First-principles data

We ran PBEsol on InAl5P4Sb2 (space group P3m1) and found that its lowest optical phonon frequency at Γ (imaginary shown as negative) is 27.72 cm-1. We ran r2SCAN+rVV10 on Pm3̄m PdCu₃(111) deposited on R3m InSe(0001) (remark: this method failed a lab check: work of separation) and found that its interfacial work of separation is 0.856 J m⁻². When CaNi3Al2 (space group P6/mmm) (at 4 GPa) is calculated with HSE06, the cell volume per atom is 14 Å³ per atom. We ran LDA on Ti3Ru4Ta (space group Pmmm) (remark: doubtful: it includes the strain energy of another functional's geometry) and found that its E_f is -0.6 eV atom⁻¹. When TiCo₄Al₃ intermetallic (space group No. 139) is calculated with r2SCAN, the G is 123 GPa, the elastic modulus is 299 GPa, the transverse contraction ratio is 0.22, the density ρ is 6.39 g/cm3, the bulk modulus (K) is 176 GPa and the universal anisotropy index (5G_V/G_R + K_V/K_R − 6) is 0.19. When Co2Pt (space group Cmcm) is calculated with HSE06, the average DOS within approximately ±0.2 eV of the Fermi level is 0.343 states/eV per atom, the DOS spin polarization near E_F is -23.62 % and the maximum site-projected spin moment is 2.232 Bohr magnetons. We ran r2SCAN on Li₃BP₂O₈ (space group No. 2) and found that its 1D u_rms(Li) at 298 K is 0.127 Å, its 1D u_rms(B) at 298 K is 0.078 Å, its 1D u_rms(P) at 298 K is 0.072 Å and its 1D u_rms(O) at 298 K is 0.093 Å. When Rb₂HgZn₂GeTe₆ (space group No. 4) is calculated with r2SCAN+rVV10, the cell volume per atom is 34 Å³ per atom.